First-principles data

With r²SCAN, we obtain for trigonal S9 V5 in P-3m1 a volume of the conventional unit cell of 502.6 Å³ and a number of atoms in the cell of 28.
With r²SCAN, we obtain for orthorhombic Sb1 Se2 Y3 in Immm a unit cell volume (12 atoms) of 311.2 Å³.
Calculations on Ag4PtSe3 in P3 with r2SCAN+rVV10 yield a unit cell volume of 1298 Å³ and a number of formula units Z of 8.
Calculations on orthorhombic Fe1 O6 Ru1 Sb2 in Pmm2 with GGA-PBEsol (remark: doubtful) yield a volume of the unit cell (10 atoms) of 127.4 Å³.
Calculations on zinc blende mercury(II) selenide with GGA-PBE (remark: doubtful) yield a conventional cell volume (8 atoms) of 245.9 Å³.
With r2SCAN+rVV10, we obtain for monoclinic Ni3 Te2 in P2_1/m a unit cell volume of 169.8 Å³ and a number of formula units Z of 2.
With r2SCAN+rVV10, we obtain for triclinic Ga2 Mg2 N5 P1 in P1 a cell volume of 441.2 Å³ and a number of formula units Z of 4.
Calculations on orthorhombic Mg2 O5 Zn3 in Imm2 with r²SCAN yield a unit cell volume of 236.0 Å³ and a number of formula units Z of 2.
With r²SCAN, we obtain for orthorhombic K1 La2 O12 Rb1 Ti4 in Amm2 a cell volume of 484.4 Å³ and a number of formula units Z of 2.
Calculations on trigonal In1 N2 Tl1 in P3m1 with GGA-PBEsol yield a unit-cell volume of 130.5 Å³, a number of atoms in the cell of 8 and a volume per atom of 16.31 Å³.
Calculations on CsCl-type thallium monobromide with r²SCAN yield a cell volume V of 63.81 Å³, a number of formula units Z of 1 and a volume per atom of 31.90 Å³.
Calculations on trigonal Ba3 O9 Pa1 Zr2 in P-3m1 with r²SCAN yield a conventional cell volume of 238.0 Å³, a number of formula units Z of 1 and a volume per atom of 15.87 Å³.
Calculations on SiSn in P63mc with r²SCAN yield a volume of the unit cell of 108.7 Å³, a number of formula units Z of 2 and a volume per atom of 27.17 Å³.
With r²SCAN, we obtain for rhombohedral F3 Li1 Sn1 in R3m a unit cell volume (hexagonal axes) of 200.9 Å³ and a number of formula units Z of 3.
Calculations on sulvanite Cu3VS4 in P-43m with vdW-DF3-opt2 yield a unit cell volume of 153.5 Å³ and a number of formula units Z of 1.
With r2SCAN+U, we obtain for orthorhombic iron(III) oxide bromide in Pca2_1 a cell volume V (12 atoms) of 275.4 Å³.
With GGA-PBEsol, we obtain for rhombohedral Bi1 Br6 Fr1 in R-3 a unit cell volume (hexagonal axes, Z = 3) of 846.7 Å³.
With r²SCAN, we obtain for tetragonal Ag4 Ca1 Mg2 in I4/mmm a cell volume V (Z = 2) of 284.1 Å³.
Calculations on monoclinic Mg3 Te4 Zn1 in Cm with BEEF-vdW yield a volume of the conventional unit cell of 540.1 Å³ and a number of atoms in the cell of 16.
With r2SCAN+SOC, we obtain for tetragonal Ge1 Nb2 Si1 Ti2 in P4mm a cell volume V of 96.11 Å³ and a number of formula units Z of 1.
Calculations on monoclinic Hg1 Te2 Zn1 in Cm with B3LYP yield a unit cell volume of 542.0 Å³ and a number of formula units Z of 4.
Calculations on tetragonal B5 Ca14 N15 Na1 in P4/m with r²SCAN yield a unit cell volume (35 atoms) of 509.2 Å³.
With r2SCAN+rVV10, we obtain for rhombohedral Cs4 Er1 Ho3 Se8 in R-3m a volume of the conventional unit cell (hexagonal axes, Z = 3) of 1507 Å³ and a volume per atom of 31.39 Å³.
With GGA-PBE, we obtain for InGa2Al2Sb5 in R3m a unit cell volume (hexagonal axes) of 939.4 Å³, a number of formula units Z of 3 and a volume per atom of 31.31 Å³.
With r2SCAN+rVV10, we obtain for triclinic CuSO4·5H2O in P-1 a volume of the unit cell of 346.9 Å³, a number of formula units Z of 2 and a volume per atom of 8.260 Å³.
Calculations on monoclinic beryllium tetrafluoroborate in Cc with r²SCAN yield a volume of the conventional unit cell (44 atoms) of 546.9 Å³.
Calculations on orthorhombic Ag2 Hg1 S2 Se2 Sn1 in Fmm2 with GGA-PBEsol yield a volume of the conventional unit cell of 817.8 Å³ and a number of formula units Z of 4.
Calculations on Ga2PAs in P3m1 with GGA-PBEsol yield a cell volume V (4 atoms) of 85.35 Å³ and a volume per atom of 21.34 Å³.
Calculations on hexagonal Cs1 Te2 U1 in P6_3/mmc with r2SCAN+rVV10 yield a unit cell volume (8 atoms) of 330.3 Å³.
Calculations on rhombohedral Hg2 Mg1 Te5 Zn2 in R3m with r²SCAN yield a unit cell volume (hexagonal axes, 30 atoms) of 968.9 Å³ and a volume per atom of 32.30 Å³.
With GGA-PBEsol, we obtain for hexagonal As2 Mg4 Te1 in P-6m2 a volume of the conventional unit cell (7 atoms) of 205.6 Å³.
Calculations on trigonal C1 Nb2 Se2 in P-3m1 with vdW-DF-cx yield a cell volume V of 84.65 Å³, a number of formula units Z of 1 and a volume per atom of 16.93 Å³.